Calculations on sodium aluminum gallium nitride (Na3Al3Ga2N6) [P-6] with PBEsol yield a volume of the conventional unit cell of 170.5 Å³, a number of formula units Z of 1 and a volume per atom of 12.18 Å³.

Calculations on Ag2HgSiTe4 [I-42m] with PET-OMAD-S (machine-learned potential) yield a volume of the conventional unit cell of 492.9 Å³ and a number of atoms in the cell of 16.

With r2SCAN, we obtain for Ca6N3ICl2 [P-3m1] a volume of the conventional unit cell of 242.4 Å³ and a number of atoms in the cell of 12.

Calculations on ordered LiSn0.5Ge0.5S2 [C2] with r²SCAN+rVV10 yield a volume of the conventional unit cell (16 atoms) of 333.3 Å³ and a volume per atom of 20.83 Å³.

With r²SCAN+rVV10, we obtain for Na6Zn3Si3Se8S4 [I-42m] a volume of the conventional unit cell of 1020 Å³, a number of formula units Z of 2 and a volume per atom of 21.26 Å³.

With PET-OMat-S (machine-learned potential), we obtain for niobium titanium palladium silicide (Nb2TiPdSi4) [Pm] a volume of the conventional unit cell of 122.3 Å³, a number of atoms in the cell of 8 and a volume per atom of 15.29 Å³.

Calculations on intermetallic LiLuIn2 [Fm-3m] with r2SCAN yield a volume of the conventional unit cell (Z = 4) of 361.3 Å³.

With r2SCAN, we obtain for ordered Ta1.5Nb0.5C [Cm] a volume of the conventional unit cell of 166.8 Å³, a number of atoms in the cell of 12 and a volume per atom of 13.90 Å³.

With PET-MAD-S 1.6 (machine-learned potential), we obtain for ordered Zn0.4Cd0.6S0.2Te0.8 [Cm] a volume of the conventional unit cell (20 atoms) of 603.6 Å³.

Calculations on intermetallic CsPt [P63/mmc] with r2SCAN yield a volume of the conventional unit cell of 148.5 Å³ and a number of atoms in the cell of 4.

With HSE06, we obtain for potassium tantalum bismuth oxide (K2TaBiO6) [Fm-3m] a volume of the conventional unit cell (Z = 4) of 534.9 Å³.

With MACE-MPA-0 (machine-learned potential), we obtain for ordered LaAgAl0.5In0.5Ga2 [Pmm2] a volume of the conventional unit cell (10 atoms) of 219.6 Å³.

With PET-OMat-S (machine-learned potential), we obtain for Sn2CSi [P3m1] a volume of the conventional unit cell of 88.18 Å³ and a number of formula units Z of 1.

With PBEsol, we obtain for BaSrZnLaTe4 [P2/m] a volume of the conventional unit cell (Z = 1) of 269.0 Å³.

With PBEsol, we obtain for Ag2SiF6 [Fm-3m] a volume of the conventional unit cell (Z = 4) of 444.4 Å³.

With PBEsol, we obtain for niobium iron boride (NbFeB2) [Pnma] a volume of the conventional unit cell of 151.7 Å³ and a number of atoms in the cell of 16.